DFT results

Within r2SCAN+U, Fe4Mn2BaO11 (space group Cc, monoclinic) is found to have a hole effective mass along b of 1.1 m_0, a hole eff. mass (6° from a) of 1.8 m_0 and a valence-band hole effective mass at an angle of 6° to the reciprocal axis c* of 5.4 m_0.
Within Meep, on r2SCAN+rVV10 with the gap of HSE06, Li3Se4 (space group C2, monoclinic) is found to have a wire-grid polarisation extinction ratio for 193 nm light of 32.6 dB and a transmittance of the wire-grid polariser at a wavelength of 193 nm of 30 %.